Calculated properties

* monoclinic CuGaOSe [P21/c]: DFT-r2SCAN shear modulus 18 GPa, elastic modulus 46 GPa
* tetragonal Ca2LaAgCu2O6 [P4/mmm]: DFT-r2SCAN shear modulus 50 GPa, elastic modulus 133 GPa
* Fe15O16 [P1]: r2SCAN+U shear modulus 54 GPa, elastic modulus 144 GPa
* orthorhombic Ca2ZnIn3 [Pmm2]: DFT-r2SCAN shear modulus 30.6 GPa, elastic modulus 74.3 GPa, negative ratio of transverse to axial strain 0.22, D_calc 5.33 g/cm³, bulk modulus (K) 39.7 GPa, A^U 0.72
* orthorhombic Pt2InGe [Pmmn]: DFT-r2SCAN shear modulus 35.2 GPa, elastic modulus 98.0 GPa, negative ratio of transverse to axial strain 0.39, D_calc 12.9 g/cm³, bulk modulus (K) 146 GPa, A^U 7.6
* PdS2O5 [Cmcm]: r2SCAN+rVV10 shear modulus 6.8 GPa, elastic modulus 18.4 GPa, negative ratio of transverse to axial strain 0.35, D_calc 3.67 g/cm³, bulk modulus (K) 19.7 GPa, A^U 9.6
* trigonal BiSb2Te3 [P-3m1]: r2SCAN+rVV10 shear modulus 21 GPa, elastic modulus 52 GPa
* orthorhombic SrAl2 [Imma]: DFT-r2SCAN shear modulus 37.1 GPa, elastic modulus 88.2 GPa, negative ratio of transverse to axial strain 0.19, D_calc 3.12 g/cm³, bulk modulus (K) 47.3 GPa, A^U 0.27; vs experiment: density = 3.12 g/cm³ (orthorhombic)
* trigonal Ti6N [P-31m]: DFT-r2SCAN shear modulus 77.5 GPa, elastic modulus 196 GPa, negative ratio of transverse to axial strain 0.27, D_calc 4.65 g/cm³, bulk modulus (K) 140 GPa, A^U 0.20
* orthorhombic UVO5 [Pbcm]: r2SCAN+U shear modulus 68.7 GPa, elastic modulus 181 GPa, negative ratio of transverse to axial strain 0.32, D_calc 6.63 g/cm³, bulk modulus (K) 162 GPa, A^U 2.3; vs experiment: density = 6.71 g/cm³ (single crystal, X-ray diffraction)
* double perovskite Y2NiMnO6: r2SCAN+U shear modulus 92.9 GPa, elastic modulus 240 GPa, negative ratio of transverse to axial strain 0.29, D_calc 5.93 g/cm³, bulk modulus (K) 194 GPa, A^U 0.14
* tetragonal SrScGe [P4/nmm]: DFT-r2SCAN shear modulus 32.8 GPa, elastic modulus 79.3 GPa, negative ratio of transverse to axial strain 0.21, D_calc 4.13 g/cm³, bulk modulus (K) 45.2 GPa, A^U 0.10